Simulation summary

1. wurtzite AlN (space group P63mc), Ge on Al's site next to Sc on Al's site: HSE06 (-/+) thermodynamic transition level above the valence band edge 4.61 eV, (-/+) thermodynamic transition level below the conduction band edge 0.99 eV
2. ordered Ba0.5Sr0.5Au (space group #38): r2SCAN light transmittance τv of a 10 nm layer 61 %, spectral width of the hyperbolic regime 0.00 eV, average interband dielectric loss factor ε″ over the 800–2500 nm band 24
3. KS3 (space group #14): r²SCAN+rVV10 mean Bader effective charge QB of K 0.83 e, mean Bader effective charge QB of S -0.28 e
4. C15H10N4 (space group #2): r²SCAN+rVV10 elastic shear modulus 4.0 GPa, Young modulus 10.5 GPa, Poisson's ratio (μ) 0.33, density 1.32 g/cc, B 8.5 GPa, universal anisotropic index 11